Simulation summary

ZnSiO3 (zinc metasilicate) in C2/m was studied in DFT (PBE), where its unit-cell volume equals 213.2 Å³ and its number of atoms in the cell equals 20.
Within PET-OMAD-S (machine-learned potential), matlockite-type PbFBr is found to have a volume of the unit cell (6 atoms) of 130.2 Å³.
Within r2SCAN+U, the sodium chromium fluoride Na2CrF4 in P21/c is found to have a cell volume V of 177.1 Å³ and a number of formula units Z of 2.
the thallium strontium selenide Tl2SrSe2 in R-3m was studied in r2SCAN+rVV10, where its conventional cell volume (hexagonal axes, Z = 3) equals 470.4 Å³.